Simulation summary

| compound | symmetry | system | method | remark | result |
|---|---|---|---|---|---|
| monoclinic HfPN3 | C2/c | at 300 K | r2SCAN meta-GGA | - | median MFP of heat-carrying phonons 51 nm; median heat-carrier speed 3.7 km/s; median lifetime of heat-carrying phonons 15 ps |
| Ba3Si6O9N4 | P3 | holes | HSE06 + SOC | The holes are so heavy that they may hop rather than move in bands, which the calculation assumes | 600 K Seebeck coefficient when doped to 1e+18 carriers per cubic centimeter 784 μV K⁻¹; 600 K Seebeck coefficient when doped to 1e+19 carriers per cubic centimeter 585 μV K⁻¹; 600 K Seebeck coefficient when doped to 1e+20 carriers per cubic centimeter 386 μV K⁻¹; 600 K Seebeck coefficient when doped to 1e+21 carriers per cubic centimeter 182 μV K⁻¹ |
| tetragonal LaNi9Zn2 | P4/mbm | - | r2SCAN meta-GGA | - | electric field gradient V_zz at La -2.45 ×10²¹ V/m²; EFG asymmetry parameter η at the La site 0.00; size of the La NMR quadrupolar coupling C_Q 12.2 MHz; maximum lanthanum nuclear quadrupole resonance (NQR) frequency 2.61 MHz; electric field gradient V_zz at Zn 1.14 ×10²¹ V/m²; EFG asymmetry parameter η at the Zn site 0.58 |
| orthorhombic ZrSiGe2 | Pmm2 | - | HSE06 hybrid DFT | - | DOS within ~0.2 eV of E_F 0.090 states/eV per atom |
| trigonal AgInGa2Cl8 | P-3 | - | r2SCAN+rVV10 | - | enthalpy of formation -1.24 eV/atom |
| 1L-W0.75Mo0.25Se2/1L-MoSeTe | - | - | r2SCAN+rVV10 | - | interlayer binding energy per unit area 17.43 meV Å⁻²; interface spacing 3.745 Å; interface dipole energy 0.052 eV |
| orthorhombic Sb2Se3 | Pnma | Te on Sb's site, site 4c at 0.25 0.25 0.44, in the growth that favours it most | r2SCAN+rVV10 with HSE06 band edges | further charges may be stable; The perfect crystal gains by a distortion that a defect or a carrier set off in another calculation, so it is probably unstable at 0 K, and these numbers are for the undistorted form | defect formation energy at mid-gap 1.18 eV |
| tetragonal ScCuOS | P4/nmm | - | GGA-PBEsol | - | static relative permittivity 40.0 |
| rhombohedral HgCo(CO3)2 | R-3 | - | r2SCAN+U | - | electron effective mass m* 0.91 m0 |
| rhombohedral Sr3MgPtO6 | R-3c | Pt-site vacancy (V(Pt)) | HSE06 hybrid DFT | - | (0/-2) transition level above the valence band 1.23 eV; (0/-2) transition level below the conduction band 3.26 eV; (-2/-4) transition level above the valence band 1.65 eV; (-2/-4) transition level below the conduction band 2.84 eV |
| Li6Sr3Ta2O11 | Pmma | - | r2SCAN meta-GGA | - | mean phonon frequency ⟨ω⟩ for Li atoms 401 1/cm; mean phonon frequency ⟨ω⟩ for Sr atoms 151 1/cm; mean phonon frequency ⟨ω⟩ for Ta atoms 180 1/cm; mean phonon frequency ⟨ω⟩ for O atoms 413 1/cm |
| trigonal ThIBr | P3m1 | - | r2SCAN+rVV10 | - | EFG asymmetry parameter η at the Th site 0.00; EFG asymmetry parameter η at the I site 0.00 |
| orthorhombic Y3BS6 | Cmc21 | - | r2SCAN meta-GGA | - | splitting of the top two valence bands 0.00 eV |
| rhombohedral TlDySe2 | R-3m | Pb on the Tl site (Pb(Tl)), in the growth that favours it most | r2SCAN+rVV10 with HSE06 band edges | further charges may be stable | defect formation energy at mid-gap 0.73 eV |
| tetragonal Sr2Mn2OTe2F2 | I4/mmm | -1.5% uniaxial strain along [110], other dimensions held | GGA-PBEsol | - | magnetic moment 0.00 μB per atom |
| orthorhombic Sc4PtZn3 | Pmmm | - | r2SCAN meta-GGA | - | ρλ along the worst axis 24.1 ×10⁻¹⁶ Ω m² |
| monoclinic Cs2RbCu2Br6 | C2/m | - | r2SCAN+rVV10 | - | site-resolved magnetic moment (Cu) 0.30 Bohr magnetons |
| hexagonal LaZn3N3 | P63/mmc | at 300 K | r2SCAN meta-GGA | - | upper cut-off frequency enclosing 50% of the integrated spectral thermal conductivity κ(ω) 79 1/cm; upper cut-off frequency enclosing 90% of the integrated spectral thermal conductivity κ(ω) 175 1/cm |
| cubic CaCu3Ir4O12 | Im-3 | neutral Ca-site vacancy (V(Ca)), Ca-rich | r2SCAN meta-GGA | - | E_f 6.28 eV |
| B3 BeTe | - | +2.4% uniaxial strain along [110] | HSE06 hybrid DFT | - | electron effective mass m* 0.36 m0 |
| orthorhombic ScMg5In6 | Immm | - | r2SCAN meta-GGA | - | cell volume per atom 22.4 A^3/atom |
| trigonal NiAuAgIn2 | P3m1 | -2% uniaxial strain along [11-20] | MS0 | - | DOS within ~0.2 eV of E_F 0.468 states/eV per atom |
| trigonal ordered AlP0.5Sb0.5 | P3m1 | +1.5% uniaxial strain along [11-20] | TM | - | cell volume per atom 24.5 A^3/atom |
| monoclinic La2RhSn3 | Cm | - | r2SCAN meta-GGA | - | ρλ along the worst axis 30.7 ×10⁻¹⁶ Ω m² |